Simulation summary

We ran r2SCAN+rVV10 on C9H12INO3 (P21) and found that its number of electrons in occupied 2p states per C atom is 2.7, its C 2p-band center vs. VBM (occupied states) is -4.80 eV, its number of electrons in occupied 1s states per H atom is 0.6, its H 1s-band center vs. VBM (occupied states) is -6.15 eV, its number of electrons in occupied 2p states per O atom is 4.8 and its O 2p-band center vs. VBM (occupied states) is -3.59 eV.
When the (01-12) surface of GaCoMn (P-3m1) is calculated with r2SCAN meta-GGA, the work function is 4.58 eV.
We ran HSE06 hybrid DFT on the (010) surface of Bi3Ni (Pnma) (d_slab = 8.2 Å) and found that its work function is 4.17 eV.
When GaIn3Zn4La2 (P-4m2) is calculated with r2SCAN meta-GGA, the bare intraband plasma frequency ħω_p is 4.73 eV, the minimum principal-axis bare plasma energy ħω_p,min is 4.12 eV, the ħω of the lowest plasmon is 12.30 eV, the Q_LSP (−ε′/ε″) at 633 nm is 0.12, the solar absorptance of an opaque sample is 40 % and the T_vis of a 10 nm film is 20 %.
We ran r2SCAN meta-GGA on Ce4NaS5 (I4/m) and found that its density of states at the Fermi level is 0.56 per eV per atom.
We ran sX-LDA on the (110) surface of Rb2Te5 (C2/m) (6.7 Å film) (remark: doubtful: it includes the strain energy of another functional's geometry) and found that its E_surf is 0.18 J m⁻².
We ran r2SCAN+rVV10 on C14H32I4P2Se2 (P-1) and found that its stiffness coefficient c24 is -0.1 GPa, its stiffness coefficient c25 is -0.1 GPa, its stiffness coefficient c26 is -0.2 GPa, its stiffness coefficient c34 is 0.5 GPa, its stiffness coefficient c35 is 2.6 GPa and its stiffness coefficient c36 is -2.5 GPa.
When Sc2O3(100) (Ia-3)/K2SnCl6(100) (Fm-3m) is calculated with r2SCAN+rVV10, the work of interfacial separation is 0.845 J m⁻², the closest atomic contact across the interface is 2.50 angstrom and the interface dipole is 0.724 eV.